Simulation summary

| Compound | Symmetry | Theory | Isotropic Eliashberg T_c [K] | expt. |
|---|---|---|---|---|
| Ti2ZnN MAX phase | - | isotropic Eliashberg theory in PBEsol | 0.4 | - |
| Ba3Au2 | P4/mbm, tetragonal | isotropic Eliashberg theory in PBEsol | 0.0 | - |
| Ba2Rh3PdH | R3m, rhombohedral | isotropic Eliashberg theory in PBEsol | 0.2 | - |
| 1T-titanium diselenide | - | isotropic Eliashberg theory in PBEsol | 1.2 | - |
| Sc2InC | R-3m, rhombohedral | isotropic Eliashberg theory in PBEsol | 0.0 | - |
| RaAuH2 | I4/mcm | isotropic Eliashberg theory in PBEsol | 3.7 | - |
| SrLuAu4 | P4/mmm, tetragonal | isotropic Eliashberg theory in PBEsol | 0.0 | - |
| PdAg3 | I4/mmm, tetragonal | isotropic Eliashberg theory in PBEsol | 0.0 | - |
| YGe3 | Cmcm, orthorhombic | isotropic Eliashberg theory in PBEsol | 1.7 | - |
| LaIrSi2 | Cmcm, orthorhombic | isotropic Eliashberg theory in r2SCAN | 3.2 | superconducting temperature 2.03 K (oC16 (CeNiSi2 type)) |
| SrPt3Al2 | P6/mmm, hexagonal | isotropic Eliashberg theory in PBEsol | 0.0 | - |
| HfAs | Fm-3m | isotropic Eliashberg theory in PBEsol | 5.1 | - |